Computed values

1. monoclinic YScTe2Se2 in C2/c, no. 15, temperature: 600, bands: hse06, carriers: electrons, doping: 19: strained cells' stresses (r2SCAN) longitudinal elastic constant supplied to AMSET 70 GPa
2. trigonal CrGa2S4 in P-3m1, no. 164, +0.75% isotropic strain within the (0001) plane: HSE maximum local spin moment 3.691 Bohr magnetons
3. orthorhombic CaPtAu3 in Cmcm, no. 63: r²SCAN ρ × λ (worst axis) 24.1 ×10⁻¹⁶ Ω m²
4. monoclinic Sr7Os4O19 in C2/m, no. 12: r²SCAN DOS(E_F) (with SOC) 0.32 per eV per atom
5. interface between CuZn(110) and NiSi2(111) (fluorite structure): r2SCAN+rVV10 interfacial work of separation 2.30 J m⁻², work of adhesion (limited to the metal's work of cohesion) 2.30 J m⁻², contact angle 65 deg, interfacial separation 1.87 Å
6. monoclinic La6Ga11TaO28 in C2, no. 5: r²SCAN atomic volume 13.1 Å3/atom
7. α-BaZr(PO4)2 (100) in C2/m, no. 12, top layer O, then O and P, from the bulk band edges: HSE surface ionization energy 10.49 eV
8. trigonal BaPtAsO6 (10-10) in P312, no. 149, top layer a half layer of BaO2, then Pt and, on the other side, top layer a half layer of BaO2, then As: r²SCAN surface energy γ̄ (mean of top and bottom surfaces) 1.01 J m⁻², mean direction-averaged surface stress (tensile positive) -0.1 N/m
9. a-C76O10Si14 (ρ = 2.637 g/cm³): r2SCAN+rVV10 (remark: a learned potential made the glass; this method failed its lab check; its conductivities tend to be low) κ_AF(100 K) 0.403 W/m-K, κ_AF(150 K) 0.713 W/m-K, κ_AF(200 K) 1.00 W/m-K, κ_AF(250 K) 1.25 W/m-K, κ_AF(400 K) 1.76 W/m-K, κ_AF(500 K) 1.95 W/m-K
10. orthorhombic SrY2CrN4 in Cmcm, no. 63: r²SCAN rigidity modulus 78.7 GPa, elastic modulus 198 GPa, transverse contraction ratio 0.26, ρ 5.25 g/cm³, bulk modulus of elasticity 136 GPa, universal elastic anisotropy (A_U) 0.27
11. film of B(01-12) (R-3m) on BeSe(110) (F-43m): r2SCAN+rVV10 interfacial work of separation 1.63 J m⁻², shortest film–substrate distance 1.81 Å, interfacial dipole 0.48 eV
12. monoclinic BaAu2Zn3 in C2/m, no. 12: r²SCAN C44 11.3 GPa, C55 24.7 GPa, C66 16.5 GPa, C15 -7.0 GPa, C25 -1.3 GPa, C35 12.1 GPa
13. hexagonal ThAuSi in P-6m2, no. 187, dilute Sn impurity: r²SCAN (remark: it replaces Si; with a chemical potential of -1.19 eV for the replaced atom) ΔH_sol (elemental solute reference) -0.54 eV
14. rhombohedral Cu3NbSe3S in R3m, no. 160, absolute temperature 600 K: r²SCAN 100 × F_cubic/F_harmonic at classical thermal displacements 26, four-phonon share of heat-carrying phonon scattering in per cent 20, coherence contribution to lattice thermal conductivity in percent 4
15. K2SrCeSe4 in P2/m, at 300 K: r2SCAN+rVV10 lattice thermal conductivity 3.3 W/m-K, lattice thermal conductivity κ_pure of isotopically pure material 3.3 W/m-K, lattice contribution to the thermal conductivity with 100 nm grains 2.6 W/m-K, lattice thermal diffusivity α_L 2.5 mm²/s, isochoric heat capacity Cv 1.30 MJ/(m³ K), heat-capacity-weighted anharmonic phonon linewidth as a percentage of frequency 1.3
16. La2FeO4 in I4/mmm: r²SCAN maximum on-site magnetic moment 3.29 Bohr magnetons, net magnetization 0.00 T, magnetic energy difference ΔE = E_other − E_FM (lowest-energy other order) -138 meV per magnetic atom
17. Mg2VN3 in Cmc21, Mg on V's site: r2SCAN with HSE06 band edges unpaired-electron count n_unp at a net charge of +3 0.00, unpaired-electron count n_unp at a net charge of +2 1, unpaired-electron count n_unp at a net charge of -2 1, unpaired-electron count n_unp at a net charge of -3 0.00
18. monoclinic PbVO2(PO4) in P2_1/c, no. 14: r²SCAN principal EFG component V_zz at the P site 2.05 ×10²¹ V/m², P-site field-gradient asymmetry parameter 0.61
19. monoclinic La4SnPbO10 in P2/m, no. 10, ε_[010] = +3%, uniaxial: GGA-PBEsol hole effective mass (harmonic mean over directions) 1.815 m₀, elastic strain energy 8.107 meV/atom, σ_uniaxial (tensile > 0) 6.313 GPa
20. P4/mmm TiAl(101) on I4/mmm In(101): r2SCAN+rVV10 interfacial work of separation 2.03 J m⁻², shortest film–substrate distance 2.75 Å, contact potential difference Φ(TiAl) − Φ(In) 0.45 eV
21. orthorhombic Ca2HfS4 in Cmmm, no. 65, absolute temperature 600 K: r²SCAN median velocity of phonons carrying heat along the best-conducting direction 2.3 km s⁻¹, median lifetime of phonons carrying heat along the best-conducting direction 4.1 ps
22. a-Ta0.84Al0.16O2.34: r2SCAN+rVV10 (remark: a learned potential made the glass) harmonic vibrational heat capacity per unit mass at 100 K 0.132 J/g·K, harmonic vibrational heat capacity per unit mass at 150 K 0.195 J/g·K, harmonic vibrational heat capacity per unit mass at 200 K 0.245 J/g·K, harmonic vibrational heat capacity per unit mass at 250 K 0.283 J/g·K, harmonic vibrational heat capacity per unit mass at 300 K 0.312 J/g·K, harmonic vibrational heat capacity per unit mass at 400 K 0.351 J/g·K
23. orthorhombic Ca2Bi3 in Pnna, no. 52: r2SCAN+rVV10 unscreened plasma frequency 3.14 eV, rms band velocity at the Fermi level 7.00 ×10⁵ m/s, electrical resistivity times electron MFP 37.0 ×10⁻¹⁶ Ω m², smallest principal plasma frequency 1.81 eV, largest principal value of ω_p 3.71 eV, ρ_0λ along the best axis 27.7 ×10⁻¹⁶ Ω m²
24. monoclinic Mg2CrTaN4 in P2/m, no. 10: HSE computed band-gap energy 1.65 eV